Calculated properties

We ran r²SCAN on In5AlAs6 (space group P31m) and found that its unit cell volume (Z = 1) is 329.2 Å³.
We ran DFT-LDA on In2GaAsBi2 (space group I-4m2) and found that its unit-cell volume (12 atoms) is 377.7 Å³.
When Hf6CO (space group P-31c) is calculated with r2SCAN+rVV10, the unit cell volume (16 atoms) is 280.2 Å³.
When KHI2 (space group R-3m) is calculated with HSE, the cell volume V (hexagonal axes, Z = 3) is 566.2 Å³.
We ran GGA-PBE on SnPdCu6 (space group P4/mmm) and found that its unit-cell volume (Z = 1) is 110.3 Å³.
We ran r²SCAN on thoreaulite (Ta2SnO6) and found that its conventional cell volume (36 atoms) is 468.9 Å³ and its volume per atom is 13.02 Å³.
We ran r2SCAN+rVV10 on C36H38 (space group P-1) and found that its conventional cell volume (74 atoms) is 620.1 Å³.
When CaSn2Bi2 (space group R-3m) is calculated with GGA-PBEsol, the unit cell volume (hexagonal axes) is 471.0 Å³ and the number of atoms in the cell is 15.
We ran GGA-PBE on Cr3W3B (space group Fd-3m) and found that its cell volume V is 1450 Å³, its number of atoms in the cell is 112 and its volume per atom is 12.95 Å³.
We ran r²SCAN on Pt2SnBi (space group P-6m2) and found that its volume of the unit cell is 86.47 Å³ and its number of atoms in the cell is 4.
We ran r2SCAN+rVV10 on TaLiSe3 (space group C2) and found that its unit cell volume (Z = 4) is 452.6 Å³.
When Sr3Ba3As4P2 (space group P-62m) is calculated with r2SCAN+rVV10, the unit cell volume is 387.5 Å³ and the number of atoms in the cell is 12.